crystal	theory	result
tetragonal TaO2(100)/monoclinic AlGa3N4(010) [wurtzite (11-20)] interface	r2SCAN+rVV10	shortest nearest-neighbor distance across the interface 1.78 Å; dipole potential step across the interface 1.96 eV
hexagonal WC(10-10)/cubic GaN(100) interface	r2SCAN+rVV10	shortest nearest-neighbor distance across the interface 1.39 Å; dipole potential step across the interface -1.55 eV
Fm-3m Cu(100) on P42/mnm ZnSb2O6(100), fit 2	r2SCAN+rVV10	shortest nearest-neighbor distance across the interface 1.85 Å; dipole potential step across the interface -1.81 eV
P41212 SiO2(001) on R-3m NaInS2(10-14)	r2SCAN+rVV10	shortest nearest-neighbor distance across the interface 2.10 Å